{"formula": "CaY2Te3", "sg": "P-3m1", "xc": "r2SCAN+rVV10", "energy above hull [meV/atom]": 19, "cohesive energy [eV/atom]": 4.74, "states at Fermi level [per eV per atom]": 0.39, "unenhanced Sommerfeld coefficient [mJ/(mol K²)]": 5.52, "density [g/cm³]": 5.58, "formation energy with spin-orbit coupling [eV/atom]": -1.666}
{"formula": "Ca2YMg5", "sg": "I4/mmm, #139", "xc": "r²SCAN", "energy above hull [meV/atom]": 62, "cohesive energy [eV/atom]": 2.17, "states at Fermi level [per eV per atom]": 0.70, "unenhanced Sommerfeld coefficient [mJ/(mol K²)]": 13.20, "density [g/cm³]": 2.17}
{"formula": "Pd7CuAs2", "sg": "I4/mmm", "xc": "r²SCAN", "energy above hull [meV/atom]": 42, "cohesive energy [eV/atom]": 4.11, "states at Fermi level [per eV per atom]": 0.39, "unenhanced Sommerfeld coefficient [mJ/(mol K²)]": 9.2, "density [g/cm³]": 10.14}
{"formula": "Zr2Ru5GeSi2", "sg": "P4/mbm, #127", "xc": "r²SCAN", "energy above hull [meV/atom]": 11, "cohesive energy [eV/atom]": 6.34, "states at Fermi level [per eV per atom]": 0.26, "unenhanced Sommerfeld coefficient [mJ/(mol K²)]": 6.1, "density [g/cm³]": 9.08}
{"formula": "Ag4Ga3", "sg": "R-3", "xc": "r²SCAN", "energy above hull [meV/atom]": 76, "cohesive energy [eV/atom]": 2.79, "states at Fermi level [per eV per atom]": 0.28, "unenhanced Sommerfeld coefficient [mJ/(mol K²)]": 4.69, "density [g/cm³]": 8.78}
{"formula": "V2MoAu", "sg": "P4/mmm", "xc": "r²SCAN", "energy above hull [meV/atom]": 69, "cohesive energy [eV/atom]": 4.67, "states at Fermi level [per eV per atom]": 0.50, "unenhanced Sommerfeld coefficient [mJ/(mol K²)]": 4.68, "density [g/cm³]": 10.91, "formation energy with spin-orbit coupling [eV/atom]": -0.092}
{"formula": "Rb3Ce3InSe8", "sg": "R-3m, #166", "xc": "r2SCAN+rVV10", "energy above hull [meV/atom]": 62, "cohesive energy [eV/atom]": 4.35, "states at Fermi level [per eV per atom]": 0.95, "unenhanced Sommerfeld coefficient [mJ/(mol K²)]": 33.6, "density [g/cm³]": 4.73}
{"formula": "Y5ZnAl4", "sg": "P4/mmm, #123", "xc": "r²SCAN", "energy above hull [meV/atom]": 26, "cohesive energy [eV/atom]": 4.08, "states at Fermi level [per eV per atom]": 0.40, "unenhanced Sommerfeld coefficient [mJ/(mol K²)]": 9.3, "density [g/cm³]": 4.41}